Calculated properties

r²SCAN gives MgZnPdF6 in P-31c, #163 a B/G ratio of 2.64, a longitudinal speed of sound of 5.57 km/s, a transverse speed of sound of 2.80 km/s, a Debye sound velocity v_D of 3.14 km/s, a θ_Debye of 408 K and a minimum lattice thermal conductivity κ_min of 1.2 W/(m·K).